Computed values

We ran HSE06 on SnZnPb$_2$Se$_4$ [R$\bar{3}$m] and found that its volume of the unit cell (hexagonal axes) is 624.8 Å³, its number of atoms in the cell is 24 and its volume per atom is 26.04 Å³. We ran r2SCAN+rVV10 on NaLi3TiO4 [I4/m] and found that its volume of the unit cell is 778.3 Å³ and its number of atoms in the cell is 72. When ordered GaAs$_{0.5}$P$_{0.25}$Sb$_{0.25}$ [I$\bar{4}$] is calculated with GFN1-xTB (tight binding), the volume of the unit cell is 395.9 Å³ and the number of atoms in the cell is 16. We ran r2SCANh on AlGaAgRbS$_4$ [C2/c] and found that its volume of the unit cell (128 atoms) is 3085 Å³ and its volume per atom is 24.10 Å³.